According to r2SCAN with HSE06 band edges, K on the Ba site in yavapaiite-type BaSn(PO4)2 (in the growth that favours it most) (remark: further charges may be stable) has a formation energy E_f of the defect with charge 0 for a Fermi level at the top of the valence band of 1.26 eV and a formation energy E_f of the defect with charge -1 for a Fermi level at the top of the valence band of 2.85 eV.

According to r2SCAN, Mg2ZrRh4Ga (space group P4/mmm, tetragonal) has a resistivity × MFP, worst axis of 22.7 ×10⁻¹⁶ Ω m².